Computed values

[rev-vdW-DF2] I6 Pb1 Te1 (#146): conventional cell volume (hexagonal axes, 24 atoms) = 1011 Å³
[r²SCAN] skutterudite cobalt triarsenide: conventional cell volume (Z = 8) = 551.0 Å³, volume per atom = 17.22 Å³
[r²SCAN] Mg2TeSe (R-3m): conventional cell volume (hexagonal axes) = 280.4 Å³, number of formula units Z = 3
[MEAM (force field)] omega-phase titanium: conventional cell volume = 52.39 Å³, number of atoms in the cell = 3
[PBEsol] AgCu₂ intermetallic (#63): conventional cell volume (Z = 4) = 158.3 Å³
[r2SCAN+rVV10] yttrium bismuth oxide YBiO₄ (#65): conventional cell volume = 171.4 Å³, number of atoms in the cell = 12
[GAM] Ba2 Br1 Cl1 Cu1 O2 (#107): conventional cell volume (Z = 2) = 318.4 Å³
[r2SCAN+rVV10] B1 Fe2 O12 P3 (#176): conventional cell volume = 407.9 Å³, number of atoms in the cell = 36
[PBEsol] gallium yttrium nitride GaY₂N₃ (#156): conventional cell volume (12 atoms) = 187.8 Å³, volume per atom = 15.65 Å³
[HSE06] cristobalite-like germanium(IV) selenide (#122): conventional cell volume (12 atoms) = 342.7 Å³, volume per atom = 28.56 Å³
[r2SCAN+D4] gallium monophosphide (#166): conventional cell volume (hexagonal axes, Z = 6) = 240.8 Å³, volume per atom = 20.06 Å³
[PET-OMat-S (machine-learned potential)] Mo2Co3 (R-3m): conventional cell volume (hexagonal axes) = 193.5 Å³, number of formula units Z = 3
[PBE] LuYSc2O6 (R32): conventional cell volume (hexagonal axes) = 380.0 Å³, number of atoms in the cell = 30
[r2SCAN+rVV10] cesium yttrium copper oxide CsY₂CuO₄ (#187): conventional cell volume (8 atoms) = 133.5 Å³, volume per atom = 16.69 Å³
[r²SCAN] Cu₅Au₄Ga intermetallic (#2): conventional cell volume = 143.1 Å³, number of atoms in the cell = 10
[PBEsol] Nb₄Ru₃Al intermetallic (#123): conventional cell volume = 126.5 Å³, number of formula units Z = 1, volume per atom = 15.81 Å³
[r2SCAN+SOC] Mg₂Ag₂In intermetallic (#127): conventional cell volume = 197.4 Å³, number of formula units Z = 2
[r²SCAN] β-niobium monohydride: conventional cell volume (Z = 4) = 83.04 Å³, volume per atom = 10.38 Å³
[r²SCAN] lanthanum aluminum oxide La₃AlO (#221): conventional cell volume (5 atoms) = 127.4 Å³
[r²SCAN] gallium tungsten nitride Ga₂W₆N₉ (#189): conventional cell volume (17 atoms) = 217.1 Å³
[vdW-DF2] Cl2 O1 (#141): conventional cell volume (Z = 8) = 525.4 Å³
[PBE] Bi1 Ga3 In1 P1 Sb2 (#8): conventional cell volume (Z = 2) = 477.1 Å³
[rSCAN] cesium vanadium bromide CsVBr₆ (#216): conventional cell volume = 1200 Å³, number of atoms in the cell = 32, volume per atom = 37.50 Å³
[PBEsol] beryllium mercury sulfide BeHg₄S₅ (#160): conventional cell volume (hexagonal axes, Z = 3) = 693.1 Å³
[r²SCAN] MgAg2TiS4 (I-4): conventional cell volume = 363.2 Å³, number of formula units Z = 2
[r²SCAN] strontium nickel oxide Sr₃NiO₄ (#167): conventional cell volume (hexagonal axes, 48 atoms) = 745.3 Å³, volume per atom = 15.53 Å³
[r²SCAN] CoNi₂Pd intermetallic (#166): conventional cell volume (hexagonal axes, 12 atoms) = 142.2 Å³, volume per atom = 11.85 Å³
[r2SCAN+rVV10] lead cerium fluoride Pb₂CeF₈ (#12): conventional cell volume = 311.7 Å³, number of formula units Z = 2
[optB88-vdW] scandium titanium nitride Sc₂Ti₃N₄ (#164): conventional cell volume = 101.5 Å³, number of formula units Z = 1, volume per atom = 11.28 Å³
[rVV10] MgCo4Zn3 (P4/mmm): conventional cell volume = 102.4 Å³, number of formula units Z = 1
[vdW-DF-cx] strontium hydride iodide (#129): conventional cell volume (6 atoms) = 149.8 Å³, volume per atom = 24.97 Å³
[r²SCAN] CoPt2S4 (Fd-3m): conventional cell volume (Z = 8) = 949.8 Å³